Simulation summary

Within r²SCAN+rVV10, cesium rubidium bismuth antimonide (CsRbBiSb) (space group P2_12_12_1, No. 19) is found to have a cell volume V of 725.6 Å³, a number of formula units Z of 4 and a volume per atom of 45.35 Å³.
ordered Sn0.5Si0.375Ge0.125 (space group Cm, No. 8) was studied in HSE06, where its unit cell volume equals 438.9 Å³, its number of atoms in the cell equals 16 and its volume per atom equals 27.43 Å³.